Calculated properties

crystal  space group  system  functional  remark  result
monoclinic Cd2Sn2SbP3  C2  nickel-for-tin substitution, growth conditions giving the lowest defect formation energy  r2SCAN+rVV10 with HSE06 band edges  -  formation energy at the VBM for charge state 0 2.15 eV; formation energy at the VBM for charge state -1 2.49 eV; formation energy at the VBM for charge state -2 3.29 eV; formation energy at the VBM for charge state -3 4.73 eV
1T-HfSe2  P-3m1  Al on Hf's site, in the growth that favours it most  r2SCAN+rVV10 with HSE06 band edges  -  formation energy at the VBM for charge state 0 1.00 eV; formation energy at the VBM for charge state -1 1.02 eV
α-Si3N4  P31c  arsenic-for-silicon substitution, growth environment most conducive to this defect, lattice site 6c (0.08, 0.51, 0)  r2SCAN with HSE06 band edges  further charges may be stable  formation energy at the VBM for charge state +1 0.87 eV; formation energy at the VBM for charge state 0 4.70 eV; formation energy at the VBM for charge state -1 7.67 eV; formation energy at the VBM for charge state -2 12.89 eV; formation energy at the VBM for charge state -3 18.09 eV
rhombohedral cesium praseodymium sulfide CsPrS2  R-3m  barium-for-cesium substitution, growth conditions giving the lowest defect formation energy  r2SCAN+rVV10 with HSE06 band edges  further charges may be stable  formation energy at the VBM for charge state +1 -2.05 eV; formation energy at the VBM for charge state 0 0.91 eV
orthorhombic Cu2SiSeS2  Imm2  interstitial hydrogen atom, growth conditions giving the lowest defect formation energy  r2SCAN with HSE06 band edges  -  formation energy at the VBM for charge state +1 1.27 eV; formation energy at the VBM for charge state -1 2.38 eV
2H-MoTe2  -  vacancy on the molybdenum sublattice, growth conditions giving the lowest defect formation energy  r2SCAN+rVV10 with HSE06 band edges  -  formation energy at the VBM for charge state +2 2.87 eV; formation energy at the VBM for charge state +1 2.67 eV; formation energy at the VBM for charge state 0 2.93 eV; formation energy at the VBM for charge state -1 3.64 eV; formation energy at the VBM for charge state -2 4.56 eV; formation energy at the VBM for charge state -3 5.83 eV
monoclinic strontium vanadium oxide Sr2V2O7  C2/m  interstitial hydrogen atom, growth conditions giving the lowest defect formation energy  r2SCAN with HSE06 band edges  -  formation energy at the VBM for charge state +1 -2.10 eV; formation energy at the VBM for charge state 0 1.32 eV; formation energy at the VBM for charge state -1 6.01 eV
tetragonal magnesium cadmium sulfide Mg4CdS5  I-4m2  terbium-for-cadmium substitution, growth conditions giving the lowest defect formation energy  r2SCAN with HSE06 band edges  further charges may be stable  formation energy at the VBM for charge state +1 -1.28 eV; formation energy at the VBM for charge state -1 6.04 eV